Cu2InAlTe4 in I-4 / r2SCAN+rVV10 and r2SCAN / largest longitudinal e 0.02 C/m² / largest longitudinal d 0.4 pC/N / largest shear d 1.6 pC/N / size of hydrostatic d 0.0 pC/N / largest longitudinal g 3.6 mV m/N / largest thickness coupling k2 0.0 %
potassium tin arsenide KSnAs in P6_3mc / r2SCAN+rVV10 and r2SCAN / largest longitudinal e 0.22 C/m² / largest longitudinal d 4.4 pC/N / largest shear d 9.3 pC/N / size of hydrostatic d 4.4 pC/N / largest longitudinal g 44.7 mV m/N / largest thickness coupling k2 0.9 %
K3La(AsO4)2 in P2_1 / r2SCAN / largest longitudinal e 0.40 C/m² / largest longitudinal d 5.5 pC/N / largest shear d 8.0 pC/N / size of hydrostatic d 1.7 pC/N / largest longitudinal g 47.0 mV m/N / largest thickness coupling k2 1.5 %
lithium thioantimonite in Pna2_1 / r2SCAN / largest longitudinal e 0.28 C/m² / largest longitudinal d 6.9 pC/N / largest shear d 11.4 pC/N / size of hydrostatic d 0.2 pC/N / largest longitudinal g 45.2 mV m/N / largest thickness coupling k2 0.9 %
Bi4Te3Se3 in R3m / r2SCAN+rVV10 and r2SCAN / largest longitudinal e 0.26 C/m² / largest longitudinal d 8.4 pC/N / largest shear d 15.0 pC/N / size of hydrostatic d 6.6 pC/N / largest longitudinal g 48.1 mV m/N / largest thickness coupling k2 1.1 %
CALYO in I4mm / r2SCAN / largest longitudinal e 1.12 C/m² / largest longitudinal d 5.0 pC/N / largest shear d 5.9 pC/N / size of hydrostatic d 0.7 pC/N / largest longitudinal g 34.3 mV m/N / largest thickness coupling k2 2.6 %
iron arsenide FeAs4 in C222_1 / r2SCAN / largest longitudinal e 0.03 C/m² / largest longitudinal d 0.7 pC/N / largest shear d 3.7 pC/N / size of hydrostatic d 0.0 pC/N / largest longitudinal g 2.4 mV m/N / largest thickness coupling k2 0.0 %